Simulation summary

| crystal | symmetry | method | result |
|---|---|---|---|
| SrPtO3 | P63mc | DFT-HSE06 | unit cell volume 146.6 Å³; number of formula units Z 2 |
| tetragonal Al2 Ni1 Ru1 | P4/mmm, No. 123 | DFT-r2SCAN | unit cell volume (4 atoms) 49.97 Å³ |
| LiNi2Au9 | P-3m1 | DFT-HSE06 | volume of the unit cell (Z = 1) 192.0 Å³; volume per atom 16.00 Å³ |
| cubic Cd1 Cu1 | Pm-3m, No. 221 | DFT (LDA) | cell volume 29.31 Å³; number of atoms in the cell 2 |
| monoclinic Mg1 Pb1 Sn2 Te4 | P2/m, No. 10 | DFT-PBEsol | unit cell volume 244.4 Å³; number of formula units Z 1; volume per atom 30.55 Å³ |
| cubic Al1 In1 Nb6 | Pm-3, No. 200 | PET-MAD-S 1.6 (machine-learned potential) | unit cell volume (8 atoms) 145.4 Å³; volume per atom 18.18 Å³ |
| CsCu2VS4 | Ama2 | r2SCAN+rVV10 | unit-cell volume 746.6 Å³; number of formula units Z 4 |
| tetragonal C1 In1 N3 Zr3 | P4/mmm, No. 123 | PET-OMat-S (machine-learned potential) | unit-cell volume 100.6 Å³; number of formula units Z 1 |
| cubic Ba1 S1 | F-43m, No. 216 | r2SCAN+rVV10 | volume of the unit cell 343.4 Å³; number of atoms in the cell 8 |
| Ag3AlB8 | P6/mmm | PET-OMAD-S (machine-learned potential) | unit cell volume 118.0 Å³; number of formula units Z 1 |
| KSc4Zr4Nb2C9F2 | R-3m | r2SCAN+rVV10 | volume of the unit cell (hexagonal axes, Z = 3) 850.1 Å³ |
| cubic Ni2 Sc1 | Fd-3m, No. 227 | SevenNet-l3i5 (machine-learned potential) | cell volume V (24 atoms) 328.2 Å³; volume per atom 13.68 Å³ |
| zinc-blende GaP | F-43m | DFT-r2SCAN | unit cell volume 162.1 Å³; number of atoms in the cell 8 |
| PrBO3 | P-1 | DFT-HSE06 | cell volume (20 atoms) 255.0 Å³ |
| Heusler TiAu₂In | - | DFT-PBEsol | conventional cell volume 282.3 Å³; number of atoms in the cell 16; volume per atom 17.65 Å³ |
| tetragonal Mo5 Nb1 Ti4 | P4/mmm, No. 123 | DFT-r2SCAN | unit-cell volume (10 atoms) 159.2 Å³; volume per atom 15.92 Å³ |
| orthorhombic Hf1 N4 Y3 | Cmmm, No. 65 | DFT-r2SCAN | conventional cell volume (Z = 2) 219.0 Å³; volume per atom 13.69 Å³ |
| hexagonal Ba1 Ca1 Si4 | P6/mmm, No. 191 | PET-OMat-S (machine-learned potential) | unit-cell volume 276.9 Å³; number of formula units Z 2 |
| Th4CoPd14In | C2/m | DFT-PBEsol | unit cell volume 688.0 Å³; number of atoms in the cell 40 |
| ZnHfO3 | R-3 | DFT-PBEsol | conventional cell volume (hexagonal axes, 30 atoms) 342.3 Å³ |
| triclinic As1 P2 Pb2 Sb1 Zn2 | P1, No. 1 | DFT-r2SCAN | cell volume 213.1 Å³; number of formula units Z 1; volume per atom 26.63 Å³ |
| Hg4Cu4As3P | I4mm | DFT-r2SCAN | cell volume V 439.0 Å³; number of atoms in the cell 24 |
| 3R-AgInO₂ | - | revTPSS | cell volume (hexagonal axes, Z = 3) 178.0 Å³ |
| tetragonal Ga2 Ir2 La1 | P4/nmm, No. 129 | r2SCAN+rVV10 | unit cell volume 187.2 Å³; number of atoms in the cell 10 |
| monoclinic Ge1 N4 Si1 Zn2 | P2₁, No. 4 | DFT-HSE06 | unit cell volume 173.0 Å³; number of atoms in the cell 16; volume per atom 10.81 Å³ |
| GeSb2As2Te4 | P3m1 | vdW-DF3-opt2 | volume of the unit cell 254.8 Å³; number of atoms in the cell 9; volume per atom 28.31 Å³ |
| monoclinic Al1 Cu3 Pt4 | C2/m, No. 12 | PET-OMat-S (machine-learned potential) | volume of the conventional unit cell (16 atoms) 222.7 Å³; volume per atom 13.92 Å³ |
| tetragonal Al1 In1 Na2 S4 | I-4, No. 82 | DFT-HSE06 | unit-cell volume (16 atoms) 394.7 Å³; volume per atom 24.67 Å³ |
| orthorhombic Mo1 Te4 W1 | Pmn2₁, No. 31 | DFT (LDA) | conventional cell volume 288.1 Å³; number of atoms in the cell 12 |
| monoclinic Al1 As6 In5 | Pm, No. 6 | DFT-PBEsol | unit-cell volume 327.3 Å³; number of atoms in the cell 12 |
| CoPt | Pmma | r2SCAN-L | cell volume V 53.99 Å³; number of atoms in the cell 4 |
| tetragonal Ca1 Hf1 Ir2 Nb1 | I-4m2, No. 119 | PET-OMat-S (machine-learned potential) | cell volume 215.6 Å³; number of atoms in the cell 10; volume per atom 21.56 Å³ |